Calculated properties

compound, symmetry, case, functional, remark, result
La2Cu2P3, #12, -, r2SCAN, -, mean Bader effective charge QB of La 1.62 e; mean Bader effective charge QB of Cu 0.19 e; mean Bader effective charge QB of P -1.21 e
AgBi2ScS5, #36, -, r2SCAN, -, elastic stiffness constant C11 87.2 GPa; elastic stiffness constant C12 16.8 GPa; elastic stiffness constant C13 28.1 GPa; elastic stiffness constant C22 59.3 GPa; elastic stiffness constant C23 35.4 GPa; elastic stiffness constant C33 37.4 GPa
SrNiCuIn, R3m, -, r2SCAN, -, reflectance trough wavelength 530 nm; dip reflectance 44 %
Ir (001)/zircon-type HfSiO4 (100) stack, -, -, r²SCAN+rVV10, this method failed a lab check: a work of adhesion's change between two substrates, work of separation (WoS) 1.26 J/m^2; work of adhesion (limited to the metal's work of cohesion) 1.26 J/m^2; wetting angle θ 130 °
Sr2SbH, #129, -, r²SCAN+rVV10 shifted to the HSE06 gap, -, theoretical excess of the optical onset over the energy gap 0.32 eV; lowest photon energy with direct absorption coefficient α_dir ≥ 10 μm⁻¹ 2.58 eV; α at 589 nm (direct transitions only) 4.3 per μm; ideal solar cell efficiency for a 0.5 μm thick absorber with direct absorption only 21.0 %
Y2Sc2C3, #12, -, r2SCAN, -, αs (opaque sample) 61 %; visible light transmission (VLT) through a 10 nm film 40 %; energy width ΔE of the hyperbolic window 0.00 eV; average interband ε₂ between 800 and 2500 nm 11
InSbTe4, #12, -, r²SCAN+rVV10, "metallic, and in good metals electrons carry most of the heat", B/G ratio 3.32; longitudinal wave speed cL 3.12 km/s; transverse elastic wave velocity vt 1.45 km/s; average sound speed v_avg 1.63 km/s; ΘD 154 K; κ_min 0.34 W/mK
Hf12Os9Ag5, #65, -, r2SCAN, -, mean atomic volume 17.5 Å^3/atom
BiGe4Te5, #71, -, r2SCAN, -, ΔEf 0.02 eV atom⁻¹
Fe(VO)2(PO4)2, P21/c, -, r²SCAN+U, -, electron effective mass along the c axis 2.4 m_0; me* along b 33 m_0
WFe5Al4, #123, -, r2SCAN, -, Drude plasma frequency 3.10 eV; √⟨v_F²⟩ 3.05 ×10⁵ m/s; λ × ρ0 16.8 ×10⁻¹⁶ Ω m²; lowest plasma frequency ωp 1.42 eV; maximum plasma frequency 3.66 eV; product of bulk resistivity and mean free path (ρ0λ) along the optimal axis 12.3 ×10⁻¹⁶ Ω m²
P2_1/c LaVO4 (001)/C2/m HgCdO2 (100) stack, -, -, r²SCAN+rVV10, -, work of interfacial separation 0.99 J/m^2; shortest nearest-neighbor distance across the interface 2.23 Å; interfacial dipole energy 0.70 eV
Sr3NiScO6, #15, -, r²SCAN+U, -, elastic stiffness constant C46 -15.2 GPa
KYGeS4, #4, electrons in the conduction band, r²SCAN with spin–orbit coupling, -, maximum power factor per unit relaxation time (PF/τ) at 300 K 12 ×10¹⁰ W/(m K² s); maximum power factor per unit relaxation time (PF/τ) at 600 K 19 ×10¹⁰ W/(m K² s); maximum power factor per unit relaxation time (PF/τ) at 900 K 23 ×10¹⁰ W/(m K² s)
ScNi3, #194, -, r2SCAN, -, PDOS(EF) of scandium 3d orbitals per eV per atom of Sc 0.34; PDOS(EF) of nickel 3d orbitals per eV per atom of Ni 0.82
Ni3Zn3Si, #166, -, PBEsol+DMFT, -, highest long-lived on-site d-electron moment in the paramagnetic (PM) phase 0.043 μB; max. instantaneous d moment 0.907 μB; mass enhancement factor 1.157
Y2C3N6, #12, "As incorporated on the C sublattice (site 2 of 2), on 1 of 9 sublattice sites", r2SCAN, -, total magnetic moment per cell 1 μB; maximum spin magnetic moment on a single atom 0.271 μB
TaWCo4, P-3m1, -, EAM (force field), -, B0 207 GPa
Hf4AlC2As, #187, keeping the Hf4InC2As lattice, rMS-RPBEl, -, density of states N(E) averaged over approximately EF ± 0.2 eV 0.417 states/eV per atom
Zr4C2P, Cmcm, -, r2SCAN, -, per-atom electron population of the occupied Zr(4d) states 3.0; per-atom electron population of the occupied C(2p) states 3.3; occupied C 2p band centre relative to EF -3.11 eV; per-atom electron population of the occupied P(3p) states 3.8; occupied P 3p band centre relative to EF -4.05 eV
Cu2HfGe, Cmcm, -, r2SCAN, -, CIELAB lightness L* 78; a* (CIELAB colour) 0.00; b* coordinate in CIELAB colour space 2; CIELAB chroma 2
Y2BiO2, #139, -, r2SCAN, -, percent expansion of the a axis for 1% volume expansion 0.27; % change in c per 1% change in cell volume 0.46
Ta2AlC MAX phase, P63/mmc, -, PET-OMat-S (machine-learned potential), -, ΔEf -0.56 eV atom⁻¹
Fd-3m C(110) on I-42m Cu2ZnSiTe4(110), -, -, r²SCAN+rVV10, -, shortest nearest-neighbor distance across the interface 1.99 Å